crystal, symmetry, functional, result
HfTi3O8, P-1, r2SCAN, square root of the per-axis mean-square displacement (MSD) of Hf at 0 K 0.027 angstrom; square root of the per-axis mean-square displacement (MSD) of Ti at 0 K 0.039 angstrom; square root of the per-axis mean-square displacement (MSD) of O at 0 K 0.054 angstrom
SrCa2Pd7B2, R-3m, r2SCAN, imaginary part of the interband dielectric function at 0.5 eV 51; imaginary part of the interband dielectric function at 0.75 eV 50; imaginary part of the interband dielectric function at 1 eV 41; imaginary part of the interband dielectric function at 1.25 eV 36; imaginary part of the interband dielectric function at 1.5 eV 23; imaginary part of the interband dielectric function at 2 eV 17